We ran r2SCAN on Tl2MnTe2O6 in R-3m and found that its mass per unit volume is 6.84 g/cm³ and its atomisation energy per atom is 3.80 eV per atom.
We ran r2SCAN on CaFeN in P42/mmc and found that its mass per unit volume is 3.90 g/cm³ and its electronic density of states at the Fermi level N(E_F) is 0.01 per eV per atom.
When rock-salt ScAs in Fm-3m is calculated with PBEsol, the mass per unit volume is 5.029 g/cm³, the mean distance to the closest neighbouring atom is 2.705 Å, the cell parameter a is 5.410 Å and the mean distance between the arsenic site and the 6 closest atoms is 2.705 Å. Measurements on it find a = 5.487 Å (NaCl type).
When Pb2NiWO6 in R3 is calculated with r²SCAN+U, the mass per unit volume is 9.91 g/cm³ and the decomposition energy (negative if stable) is 28 meV per atom.
We ran LDA on Lu3InO6 in R-3 and found that its mass per unit volume is 9.25 g/cm³.
When KOH·H2O in Cm is calculated with r²SCAN+rVV10, the mass per unit volume is 2.00 g/cm³, the decomposition energy (negative if stable) is 6 meV per atom and the atomisation energy per atom is 3.60 eV per atom.
When UBaO4 in P2_1/c is calculated with r²SCAN+rVV10, the mass per unit volume is 7.44 g/cm³, the decomposition energy (negative if stable) is 56 meV per atom and the atomisation energy per atom is 6.69 eV per atom. In the lab, UBaO4 (orthorhombic, Pbcm) shows a density of 7.56 g/cm³ (298 K).
We ran r²SCAN+rVV10 on BaAgAs in P63/mmc and found that its mass per unit volume is 6.49 g/cm³, its decomposition energy (negative if stable) is -79 meV per atom and its atomisation energy per atom is 3.77 eV per atom.
When LiNi2CuB2 in P6222 is calculated with r2SCAN, the mass per unit volume is 5.98 g/cm³, the decomposition energy (negative if stable) is -4 meV per atom, the atomisation energy per atom is 4.81 eV per atom and the electronic density of states at the Fermi level N(E_F) is 0.18 per eV per atom.
When PdSr2LiH5 in Pmmm is calculated with r²SCAN+rVV10, the mass per unit volume is 4.39 g/cm³, the decomposition energy (negative if stable) is 41 meV per atom, the atomisation energy per atom is 2.99 eV per atom and the electronic density of states at the Fermi level N(E_F) is 0.21 per eV per atom.
We ran r2SCAN on Cu15Mg8Li13Sb4 in P-3m1 (spin-restricted) and found that its mass per unit volume is 4.45 g/cm³, its atomisation energy per atom is 2.88 eV per atom and its electronic density of states at the Fermi level N(E_F) is 0.243 per eV per atom.
We ran r2SCAN on TiLiF4 in I-4m2 and found that its mass per unit volume is 2.94 g/cm³, its decomposition energy (negative if stable) is 33 meV per atom and its atomisation energy per atom is 5.10 eV per atom.
When W3CuTe2I3 in P-1 (spin-restricted) is calculated with r²SCAN+rVV10, the mass per unit volume is 8.39 g/cm³ and the atomisation energy per atom is 4.35 eV per atom.
We ran r²SCAN+rVV10 on Ge11Si3 in R3 and found that its mass per unit volume is 4.77 g/cm³, its decomposition energy (negative if stable) is 6 meV per atom and its atomisation energy per atom is 4.22 eV per atom.
We ran PBE on NiNb3B3 in Cmcm and found that its mass per unit volume is 7.76 g/cm³, its decomposition energy (negative if stable) is 18 meV per atom, its atomisation energy per atom is 7.04 eV per atom and its electronic density of states at the Fermi level N(E_F) is 0.51 per eV per atom.
When Ga3In6Co2Ba in P6/mmm is calculated with PBEsol, the mass per unit volume is 7.77 g/cm³ and the electronic density of states at the Fermi level N(E_F) is 0.19 per eV per atom.